The point defect Cr_Cu in Ag2CuPO4 (P1) was studied in the study of a defect (r2SCAN, along one configuration coordinate), where its FWHM of the defect emission band at 300 K equals 0.46 eV and its total Huang-Rhys (HR) factor of the defect centre equals 13.2.
O on Ge's site in In4GeS4 (Pa-3) was studied in the study of a defect (r2SCAN, along one configuration coordinate), where its FWHM of the defect emission band at 300 K equals 0.24 eV and its total Huang-Rhys (HR) factor of the defect centre equals 6.1.
Ag on Ge's site in GeNb2O6 (C2/c) was studied in the study of a defect (r2SCAN, along one configuration coordinate), where its FWHM of the defect emission band at 300 K equals 0.59 eV and its total Huang-Rhys (HR) factor of the defect centre equals 13.4.
The point defect Be_Sc in Ba3ScBi3 (Cmce) was studied in the study of a defect (r2SCAN+rVV10, along one configuration coordinate), where its FWHM of the defect emission band at 300 K equals 0.27 eV and its total Huang-Rhys (HR) factor of the defect centre equals 16.0.
Within the study of a defect (r2SCAN, along one configuration coordinate), the point defect Au_Be in BeZnSi2As4 (I-4) is found to have a FWHM of the defect emission band at 300 K of 0.16 eV.
Within the study of a defect (r2SCAN+rVV10, along one configuration coordinate), N on S's site in Cd4Se3S (Pmn21) is found to have a FWHM of the defect emission band at 300 K of 0.19 eV.
Within the study of a defect (r2SCAN, along one configuration coordinate), the point defect Li_Pb in Pb3TiO5 (P21) is found to have a FWHM of the defect emission band at 300 K of 0.55 eV and a total Huang-Rhys (HR) factor of the defect centre of 14.2.